Within r²SCAN, BaMgCuAs2 in I-4m2 is found to have a density of electronic states g(E) within roughly 0.2 eV on either side of the Fermi level of 0.488 states/eV per atom, a Drude plasma energy ħω_p averaged over directions of 3.283 eV, an ω_p (basal plane) of 3.289 eV, an intraband plasma frequency ω_p (E ∥ c) of 3.270 eV, a (ρλ)_avg over directions of 21.28 10⁻¹⁶ Ω m² and a basal-plane ρλ of 20.52 10⁻¹⁶ Ω m².
Li4Ca3 in I4/mmm was studied in r²SCAN, where its r2SCAN resistivity of a square wire of width 8 nm at room temperature, including any spin-orbit correction equals 21.0 μΩ-cm, its Drude relaxation time at room temperature (r2SCAN, with any spin-orbit correction) equals 24.0 fs, its phonon contribution to the resistivity at 77 K from Ziman's formula with the r2SCAN functional and any spin-orbit coupling (SOC) correction equals 1.13 μΩ-cm, its bare plasma frequency from the r2SCAN functional, after any correction for spin-orbit effects equals 5.00 eV, its (1/ρ)(dρ/dT) of the phonon-limited resistivity at room temperature in r2SCAN with any SOC correction equals 0.373 % per K and its ratio of the resistivity along the least conductive direction to that along the most conductive equals 1.03.
MgCu2(111) (Fd-3m) on a Ge2ON2(110) (Cmc21) substrate was studied in r²SCAN+rVV10, where its minimum interfacial distance equals 2.00 Å and its interface dipole barrier equals -0.79 eV.
Within DD-RSH-CAM, Mn at the Zn position in ZnInGaO4 in R3m is found to have a trap level E_t − E_v (3+/2+) of 0.45 eV, a trap depth E_c − E_t (3+/2+) of 4.02 eV, a trap level E_t − E_v (2+/+) of 0.83 eV, a trap level E_t − E_v (+/0) of 2.54 eV and a trap depth E_c − E_t (+/0) of 1.93 eV.
Within r²SCAN, Ti3TaGa2N2 in P3m1 is found to have a real part of the dielectric constant at a wavelength of 633 nm of 6.2 and an optical dielectric constant (imaginary part, 633 nm) of 22.
Ga3Bi5 in Pmna was studied in r²SCAN+rVV10, where its ρ_calc equals 9.00 g/cm3, its E_hull (compound itself excluded from the hull) equals 15 meV per atom, its cohesive energy E_c equals 2.71 eV atom⁻¹ and its DOS at the Fermi level equals 0.15 per eV per atom.
Ca3Mg2Pt3In in Amm2 was studied in r²SCAN, where its bulk modulus equals 72 GPa.
Within r²SCAN+rVV10, NaBaP in P-62m (at T = 600 K) is found to have a lattice component of thermal conductivity (κ_l) of 1.1 W/(m·K), an isotopically pure lattice thermal conductivity of 1.1 W/(m·K), a phonon thermal conductivity κ_ph in grains of size 100 nm of 0.95 W/(m·K), a lattice thermal diffusivity of 0.79 mm²/s, a volumetric heat capacity at constant volume of 1.46 MJ/(m³ K) and a heat-capacity-weighted anharmonic linewidth-to-frequency ratio in percent of 5.2.
Sr2FeSbO6 in P-1 was studied in r²SCAN+U shifted to the HSE06 gap, where its refractive index at 589 nm at 13° to the c axis equals 2.07, its refractive index at 589 nm in a direction 15° from the b axis equals 2.07 and its index of refraction at 589 nm along a principal axis tilted 62° from a equals 2.09.
ZnO was studied in r²SCAN, where its mean linear expansion coefficient α at 200 K equals 2.1 ppm/K, its mean linear expansion coefficient α at room temperature equals 3.8 ppm/K, its mean linear expansion coefficient α at 400 K equals 4.7 ppm/K, its mean linear expansion coefficient α at 500 K equals 5.2 ppm/K, its mean linear expansion coefficient α at 700 K equals 5.6 ppm/K and its mean linear expansion coefficient α at 1000 K equals 5.9 ppm/K. Experiment gives it a linear thermal expansion coefficient of 3 10⁻⁶/K (ceramic, 298 K, 0.5% porosity).
Within r²SCAN with HSE06 band edges, a missing Si atom in CaSiN2 in Pbca (8c (0.18, 0.23, 0.44)) is found to have a number of unpaired electrons in the +4 charge state of 0.00, a number of unpaired electrons in the +3 charge state of 1, a number of unpaired electrons in the +2 charge state of 0.00, a number of unpaired electrons in the -3 charge state of 1 and a number of unpaired electrons in the -4 charge state of 0.00.
a film of amorphous SiO2 on GaN(0001) was studied in r²SCAN with dielectric-dependent hybrid r²SCAN band edges (remark: a learned potential made the glass; doubtful; this method missed its lab check), where its valence band offset (barrier for holes) equals 2.14 eV. Experiment gives the interface of GaN with SiO2 a valence band offset of 2 eV (GaN's edge is the higher, plasma oxidation of Si, XPS).
Cs2NaInI4 in P2/m was studied in WC, where its calculated bandgap energy equals 2.67 eV.
Ti3CSe in Cmcm was studied in r²SCAN, where its Δ_SC equals 0.027 meV, its superconducting London penetration depth equals 93 nm, its SC coherence length (ξ) equals 1600 nm, its electronic heat capacity coefficient renormalised by electron-phonon coupling equals 6.4 mJ/(K² mol of formula units), its Fermi-level density of states g(E_F) summed over spin equals 0.40 per eV per atom and its ω_p equals 2.5 eV.
Zn2BeO3 in Imm2 was studied in r²SCAN, where its size of the Be NMR quadrupolar coupling C_Q equals 0.260 MHz and its frequency of the uppermost Be NQR line equals 0.137 MHz.
Within r²SCAN, dilute N at the Se position in orthorhombic CoSe2 is found to have an enthalpy of solution at saturation of 2.66 eV, a misfit volume ΔV of -14.7 Å³ per solute atom and a μ_solute of -0.3 μB.